Within DFT-r2SCAN, Sr5PdAu2 in I4/mcm is found to have a unscreened plasma energy of free electrons of 2.29 eV, a least unscreened plasma energy over polarisations of 2.15 eV, a plasmonic quality −ε1/ε2 at 633 nm of 0.96, a sunlight absorbed by an opaque piece of 38 % and a daylight through a 10 nm film of 49 %.